Simulation summary

## amorphous Ge<sub>25</sub>As<sub>10</sub>Se<sub>65</sub> (at.%)
r2SCAN+rVV10 results
remark: a learned potential made the glass
S<sub>vib</sub> at T = 300 K: 4.82 k_B per atom
zero-point energy: 28.4 meV atom⁻¹

## amorphous Zn60Sn40 oxide
r2SCAN+rVV10 results
remark: a learned potential made the glass
S<sub>vib</sub> at T = 300 K: 2.62 k_B per atom
zero-point energy: 62.6 meV atom⁻¹

## amorphous Sn58Zn42 oxide
r2SCAN+rVV10 results
remark: a learned potential made the glass
S<sub>vib</sub> at T = 300 K: 2.53 k_B per atom
zero-point energy: 65.0 meV atom⁻¹

## amorphous Ga<sub>2</sub>O<sub>3</sub>–SiO<sub>2</sub> (65.3 mol% Ga<sub>2</sub>O<sub>3</sub>, 34.7 mol% SiO<sub>2</sub>)
r2SCAN+rVV10 results
remark: a learned potential made the glass
S<sub>vib</sub> at T = 300 K: 2.15 k_B per atom
zero-point energy: 79.3 meV atom⁻¹

## amorphous (ZnO)<sub>0.58</sub>(SnO<sub>2</sub>)<sub>0.24</sub>(MgO)<sub>0.18</sub>
r2SCAN+rVV10 results
remark: a learned potential made the glass
S<sub>vib</sub> at T = 300 K: 2.56 k_B per atom
zero-point energy: 62.8 meV atom⁻¹

## amorphous Si<sub>0.64</sub>Al<sub>0.27</sub>Ca<sub>0.09</sub>O<sub>1.23</sub>N<sub>0.37</sub>
r2SCAN+rVV10 results
remark: a learned potential made the glass
S<sub>vib</sub> at T = 300 K: 1.62 k_B per atom
zero-point energy: 99.5 meV atom⁻¹

## amorphous La<sub>0.5</sub>Al<sub>0.4</sub>Hf<sub>0.1</sub>O<sub>0.93</sub>N<sub>0.42</sub>
r2SCAN+rVV10 results
remark: a learned potential made the glass
S<sub>vib</sub> at T = 300 K: 2.55 k_B per atom
zero-point energy: 67.0 meV atom⁻¹

## non-crystalline aluminum niobium oxide (Nb/(Al+Nb) = 0.44)
r2SCAN+rVV10 results
remark: a learned potential made the glass
S<sub>vib</sub> at T = 300 K: 1.94 k_B per atom
zero-point energy: 81.7 meV atom⁻¹

## amorphous Al<sub>0.55</sub>Si<sub>0.45</sub>O<sub>1.07</sub>N<sub>0.44</sub>
r2SCAN+rVV10 results
remark: a learned potential made the glass
S<sub>vib</sub> at T = 300 K: 1.50 k_B per atom
zero-point energy: 99.6 meV atom⁻¹

## amorphous H42C23N18Si17 at 2.080 g/cm³
r2SCAN+rVV10 results
remark: a learned potential made the glass
S<sub>vib</sub> at T = 300 K: 0.963 k_B per atom
zero-point energy: 198 meV atom⁻¹

## amorphous (ZrO<sub>2</sub>)<sub>0.588</sub>(HfO<sub>2</sub>)<sub>0.282</sub>(La<sub>2</sub>O<sub>3</sub>)<sub>0.13</sub>
r2SCAN+rVV10 results
remark: a learned potential made the glass
S<sub>vib</sub> at T = 300 K: 2.50 k_B per atom
zero-point energy: 63.9 meV atom⁻¹

## amorphous Ta56Nb44 oxide
r2SCAN+rVV10 results
remark: a learned potential made the glass
S<sub>vib</sub> at T = 300 K: 2.43 k_B per atom
zero-point energy: 71.4 meV atom⁻¹

## amorphous (Ta<sub>2</sub>O<sub>5</sub>)<sub>0.471</sub>(SiO<sub>2</sub>)<sub>0.338</sub>(HfO<sub>2</sub>)<sub>0.191</sub>
r2SCAN+rVV10 results
remark: a learned potential made the glass
S<sub>vib</sub> at T = 300 K: 2.30 k_B per atom
zero-point energy: 78.2 meV atom⁻¹

## amorphous In72Sn28 oxide
r2SCAN+rVV10 results
remark: a learned potential made the glass
S<sub>vib</sub> at T = 300 K: 2.59 k_B per atom
zero-point energy: 62.7 meV atom⁻¹

## amorphous Ge31Se46S23
r2SCAN+rVV10 results
remark: a learned potential made the glass
S<sub>vib</sub> at T = 300 K: 4.40 k_B per atom
zero-point energy: 33.7 meV atom⁻¹

## amorphous (SiO<sub>2</sub>)<sub>0.667</sub>(GeO<sub>2</sub>)<sub>0.258</sub>(B<sub>2</sub>O<sub>3</sub>)<sub>0.075</sub>
r2SCAN+rVV10 results
remark: a learned potential made the glass
S<sub>vib</sub> at T = 300 K: 1.82 k_B per atom
zero-point energy: 102 meV atom⁻¹

## amorphous ZrO<sub>2</sub>–SiO<sub>2</sub> (74 mol% ZrO<sub>2</sub>, 26 mol% SiO<sub>2</sub>)
r2SCAN+rVV10 results
remark: a learned potential made the glass
S<sub>vib</sub> at T = 300 K: 2.12 k_B per atom
zero-point energy: 77.5 meV atom⁻¹

## amorphous Ta89La11 oxide
r2SCAN+rVV10 results
remark: a learned potential made the glass
S<sub>vib</sub> at T = 300 K: 2.53 k_B per atom
zero-point energy: 70.2 meV atom⁻¹

## amorphous (Al<sub>2</sub>O<sub>3</sub>)<sub>0.474</sub>(Y<sub>2</sub>O<sub>3</sub>)<sub>0.281</sub>(SrO)<sub>0.246</sub>
r2SCAN+rVV10 results
remark: a learned potential made the glass
S<sub>vib</sub> at T = 300 K: 2.16 k_B per atom
zero-point energy: 75.5 meV atom⁻¹

## amorphous Sn71Hf29 oxide
r2SCAN+rVV10 results
remark: a learned potential made the glass
S<sub>vib</sub> at T = 300 K: 2.38 k_B per atom
zero-point energy: 68.6 meV atom⁻¹

## amorphous (SiO<sub>2</sub>)<sub>0.667</sub>(Na<sub>2</sub>O)<sub>0.233</sub>(Li<sub>2</sub>O)<sub>0.1</sub>
r2SCAN+rVV10 results
remark: a learned potential made the glass
S<sub>vib</sub> at T = 300 K: 2.12 k_B per atom
zero-point energy: 87.2 meV atom⁻¹

## amorphous ZrO<sub>2</sub>–Ta<sub>2</sub>O<sub>5</sub> (94.2 mol% ZrO<sub>2</sub>, 5.8 mol% Ta<sub>2</sub>O<sub>5</sub>)
r2SCAN+rVV10 results
remark: a learned potential made the glass
S<sub>vib</sub> at T = 300 K: 2.26 k_B per atom
zero-point energy: 68.9 meV atom⁻¹

## amorphous Co<sub>64</sub>Ta<sub>20</sub>Hf<sub>16</sub> (at.%)
r²SCAN results
remark: a learned potential made the glass
S<sub>vib</sub> at T = 300 K: 4.17 k_B per atom
zero-point energy: 30.3 meV atom⁻¹

## amorphous Mo60B40
r²SCAN results
remark: a learned potential made the glass
S<sub>vib</sub> at T = 300 K: 2.65 k_B per atom
zero-point energy: 60.0 meV atom⁻¹

## amorphous (Ta<sub>2</sub>O<sub>5</sub>)<sub>0.62</sub>(La<sub>2</sub>O<sub>3</sub>)<sub>0.38</sub>
r2SCAN+rVV10 results
remark: a learned potential made the glass
S<sub>vib</sub> at T = 300 K: 2.66 k_B per atom
zero-point energy: 65.5 meV atom⁻¹

## amorphous Hf<sub>0.67</sub>Y<sub>0.33</sub>O<sub>1.16</sub>N<sub>0.45</sub>
r2SCAN+rVV10 results
remark: a learned potential made the glass
S<sub>vib</sub> at T = 300 K: 2.55 k_B per atom
zero-point energy: 64.5 meV atom⁻¹

## amorphous Fe<sub>75</sub>Hf<sub>10</sub>B<sub>15</sub> (at.%)
r²SCAN results
remark: a learned potential made the glass
S<sub>vib</sub> at T = 300 K: 3.34 k_B per atom
zero-point energy: 43.6 meV atom⁻¹

## amorphous Sb33As29S38
r2SCAN+rVV10 results
remark: a learned potential made the glass
S<sub>vib</sub> at T = 300 K: 4.62 k_B per atom
zero-point energy: 29.9 meV atom⁻¹

## amorphous Cu<sub>25</sub>Nb<sub>18.8</sub>Ni<sub>18.8</sub>Ti<sub>18.8</sub>Zr<sub>18.8</sub> (at.%)
r²SCAN results
remark: a learned potential made the glass
S<sub>vib</sub> at T = 300 K: 4.15 k_B per atom
zero-point energy: 30.2 meV atom⁻¹

## amorphous HfO<sub>2</sub>–SiO<sub>2</sub> (74 mol% HfO<sub>2</sub>, 26 mol% SiO<sub>2</sub>)
r2SCAN+rVV10 results
remark: a learned potential made the glass
S<sub>vib</sub> at T = 300 K: 2.25 k_B per atom
zero-point energy: 77.1 meV atom⁻¹

## amorphous Hf60Zr33Sr7 oxide
r2SCAN+rVV10 results
remark: a learned potential made the glass
S<sub>vib</sub> at T = 300 K: 2.44 k_B per atom
zero-point energy: 66.5 meV atom⁻¹

## amorphous Ta31Te69 oxide
r2SCAN+rVV10 results
remark: a learned potential made the glass
S<sub>vib</sub> at T = 300 K: 2.74 k_B per atom
zero-point energy: 64.9 meV atom⁻¹